Computed values

r2SCAN meta-GGA gives CuAuSn (I4/mmm) a S_vib at 50 K of 27.3 J/(mol K), a S_vib at 100 K of 63.0 J/(mol K), a S_vib at 200 K of 109.5 J/(mol K), a S_vib at 298 K of 138.3 J/(mol K), a S_vib at 600 K of 189.9 J/(mol K) and a S_vib at 1000 K of 228.0 J/(mol K).